First-principles data

With r²SCAN, we obtain for Heusler ScNi2Sn (Fm-3m) a F_vib including zero-point energy at 50 K of 28 meV per atom, a F_vib including zero-point energy at 100 K of 24 meV per atom, a F_vib including zero-point energy at 200 K of 4 meV per atom, a F_vib including zero-point energy at 298 K of -27 meV per atom, a F_vib including zero-point energy at 600 K of -166 meV per atom and a F_vib including zero-point energy at 1000 K of -410 meV per atom. With r²SCAN, we obtain for ZrTaN (P3m1) a formation energy per atom of -1.17 eV per atom. Calculations on the point defect Ag(Cu) in silver copper sulfide (Pnma) (defect formation energy minimized over growth conditions) with r2SCAN with HSE06 band edges yield a ΔEf(q = 0) with the Fermi energy at the VBM of 0.23 eV and a ΔEf(q = -2) with the Fermi energy at the VBM of 3.11 eV. With an optimally tuned hybrid (PBE-based), we obtain for wurtzite zinc sulfide an optimally tuned short-range exact-exchange fraction of 31.9 % and a spatial spread of the Wannier orbital on which the hybrid functional is tuned of 1.99 Å². Calculations on BeZn3S2Se2 (Cmm2) (+1% biaxial strain in the (001) plane, other dimensions held) with GGA-PBEsol yield a static k value of 9.4. With r²SCAN, we obtain for ordered NiGe0.5Si0.5 (P21/m) (T = 300 K) (remark: metallic, and in good metals electrons carry most of the heat; the lattice part leaves out scattering by electrons, so may be too high) an electronic thermal conductivity from the Wiedemann–Franz law at 300 K of 70 W/m-K, a κL along a of 8.2 W/m-K, a LTC along the b-axis of 7.1 W/m-K and a lattice thermal conductivity along the c axis of 6.9 W/m-K. With r²SCAN, we obtain for CaNb2Ru3 (P4/mmm) a worst-axis resistivity scaling figure of merit ρ0 × λ of 34.3 ×10⁻¹⁶ Ω m². Calculations on NaLiCdO2 (C2/m) with r2SCAN+D3(BJ) yield a calculated minimum vertical band gap of 1.576 eV. With HSE, we obtain for Li2MnBr4 (Cmmm) an electronic part of the relative permittivity (εel) of 3.35, a refractive index (RI) of 1.83, a linear birefringence of 0.064, an electronic zero-frequency reflectivity R(0) of 0.086 and an electronic contribution to the polarizability of 17.6 Å³ per formula unit. Calculations on Ca3Pd2Ag (Cmmm) with r²SCAN yield a closest Ca–Pd contact distance of 3.03 Å and a closest Ca–Ag contact distance of 3.09 Å. Calculations on MnPd4Pt4 (I4/mmm) with r²SCAN yield a calculated Eg (with SOC) of 0.00 eV. With r2SCAN+rVV10, we obtain for La4YSe5 (I4/mmm) an elastic stiffness C11 of 121 GPa, an elastic stiffness C12 of 88.9 GPa, an elastic stiffness C13 of 22.5 GPa, an elastic stiffness C33 of 190 GPa, an elastic stiffness C44 of 17.3 GPa and an elastic stiffness C66 of 85.6 GPa.